Computed values

With HSE06 hybrid DFT, we obtain for cubic Sr2Ir (space group #225) a ⟨vF⟩ of 4.398 10⁵ m/s.

With r2SCAN meta-GGA, we obtain for hcp elemental rhodium (at p = 8 GPa) (remark: doubtful) a ⟨vF⟩ of 4.058 10⁵ m/s.

With DFT (PBEsol), we obtain for rhombohedral Ba2IrCu (space group #160) (under biaxial strain of -1.5% in the (0001) plane) (remark: doubtful) a ⟨vF⟩ of 2.744 10⁵ m/s.

Calculations on cubic CaZn2La (space group #225) with LDA (VWN) (remark: doubtful) yield a ⟨vF⟩ of 4.270 10⁵ m/s.

Calculations on tetragonal WRuNi2 (space group #139) with r2SCAN meta-GGA (remark: doubtful) yield a ⟨vF⟩ of 2.501 10⁵ m/s.

With DFT (PBEsol), we obtain for tetragonal InSn3 (space group #139) a ⟨vF⟩ of 12.28 10⁵ m/s, an isotropically averaged Drude plasma energy of 9.736 eV, an ab-plane unscreened plasma frequency of 9.424 eV, a bare c-axis plasma frequency ωp,c of 10.33 eV, an orientation-averaged ρλ product of 7.354 10⁻¹⁶ Ω m² and an in-plane ρλ product of 7.849 10⁻¹⁶ Ω m².

Calculations on Ca3Al (space group P4/mmm) (on the lattice of Ca3Mg) with r2SCAN meta-GGA yield a ⟨vF⟩ of 2.579 10⁵ m/s.